Calculated properties

Within DFT-r2SCAN, trigonal Au2Mo2CO2 (#164) is found to have a cell volume V (Z = 4) of 363.7 Å³. cubic antimony (#225) was studied in CHGNet 0.3.0 (machine-learned potential), where its cell volume V (4 atoms) equals 109.9 Å³ and its volume per atom equals 27.47 Å³. Within PET-OMat-S (machine-learned potential), cubic potassium tantalum oxide (#221) is found to have a cell volume V of 65.29 Å³ and a number of formula units Z of 1. Within rVV10, monoclinic SnTaS4 (#11) is found to have a cell volume V of 264.0 Å³ and a number of formula units Z of 2. HfCr3N4 (Pm-3m) was studied in DFT-r2SCAN (remark: not the ground state), where its cell volume V (8 atoms) equals 79.16 Å³. Within r²SCAN+rVV10, orthorhombic In2MnF6 (#74) is found to have a cell volume V (Z = 4) of 657.7 Å³. Li2WO4 (I-4) was studied in DFT-r2SCAN, where its cell volume V (14 atoms) equals 187.0 Å³. Within r²SCAN+rVV10, SrSb6S8I4 (P-1) is found to have a cell volume V of 576.8 Å³, a number of formula units Z of 1 and a volume per atom of 30.36 Å³. cubic SnCu3 (#221) was studied in PET-MAD-S 1.6 (machine-learned potential), where its cell volume V equals 56.68 Å³, its number of formula units Z equals 1 and its volume per atom equals 14.17 Å³. Within r²SCAN+rVV10, orthorhombic AlNS2Cl4 (#62) is found to have a cell volume V of 815.0 Å³ and a number of atoms in the cell of 32. monoclinic C4H12AgNSe5 (#9) was studied in r²SCAN+rVV10, where its cell volume V (92 atoms) equals 1243 Å³. Within DFT-r2SCAN, monoclinic TiZnLi2O4 (#4) is found to have a cell volume V (Z = 6) of 539.5 Å³. Within PET-MAD-S 1.6 (machine-learned potential), tetragonal Th4N4Br3Cl (#107) is found to have a cell volume V (24 atoms) of 509.1 Å³. orthorhombic antimony(III) oxyfluoride (#20) was studied in DFT-PBE, where its cell volume V equals 434.4 Å³ and its number of atoms in the cell equals 24. trigonal CuNi2Co2 (#164) was studied in PET-OMat-S (machine-learned potential), where its cell volume V equals 54.81 Å³ and its number of atoms in the cell equals 5. PoSe2 (C2/m) was studied in r²SCAN+D3(BJ), where its cell volume V equals 175.8 Å³ and its number of formula units Z equals 2. Within PET-OMAD-S (machine-learned potential), orthorhombic HgMg6O7 (#71) is found to have a cell volume V of 285.1 Å³ and a number of formula units Z of 2. orthorhombic Al10Cu2Ca (#69) was studied in DFT-r2SCAN, where its cell volume V (Z = 4) equals 859.6 Å³. triclinic MoCaSrTe4 (#2) was studied in DFT-r2SCAN, where its cell volume V equals 909.4 Å³ and its number of atoms in the cell equals 28. PrTiSbO6 (P312) was studied in DFT-r2SCAN, where its cell volume V equals 121.0 Å³ and its number of atoms in the cell equals 9. orthorhombic SnFeBa (#51) was studied in DFT-r2SCAN, where its cell volume V (Z = 24) equals 2163 Å³. Within DFT-r2SCAN, Ti5MoIr4 (P4/mmm) is found to have a cell volume V (Z = 1) of 150.4 Å³ and a volume per atom of 15.04 Å³. Al3BP4 (R3m) was studied in SevenNet-l3i5 (machine-learned potential), where its cell volume V (hexagonal axes) equals 443.6 Å³ and its number of atoms in the cell equals 24. Within r²SCAN+rVV10, tetragonal HgAgNaO2 (#107) is found to have a cell volume V of 152.4 Å³, a number of atoms in the cell of 10 and a volume per atom of 15.24 Å³. Within HSE12s, cubic MoCo (#221) (remark: not the ground state) is found to have a cell volume V (Z = 1) of 27.17 Å³ and a volume per atom of 13.58 Å³. Within SevenNet-0 (machine-learned potential), rocksalt hafnium monocarbide is found to have a cell volume V (Z = 4) of 100.6 Å³ and a volume per atom of 12.57 Å³. Within HSE06+D3(BJ), orthorhombic AuScTe3 (#36) is found to have a cell volume V (Z = 4) of 518.2 Å³ and a volume per atom of 25.91 Å³. NaAgGa2Te4 (I-4) was studied in DFT-HSE06, where its cell volume V equals 521.4 Å³ and its number of atoms in the cell equals 16. wolframite-type indium vanadate (#13) was studied in PET-MAD-S 1.6+D3(BJ) (machine-learned potential), where its cell volume V equals 130.8 Å³ and its number of atoms in the cell equals 12. TaCoSi2 (Immm) was studied in DFT-r2SCAN, where its cell volume V (Z = 12) equals 616.3 Å³. orthorhombic iron diboride (#59) was studied in DFT-PBEsol, where its cell volume V (6 atoms) equals 45.04 Å³ and its volume per atom equals 7.507 Å³. Within DFT (LDA), monoclinic SnMg2Cs2Te4 (#12) is found to have a cell volume V (Z = 2) of 646.0 Å³.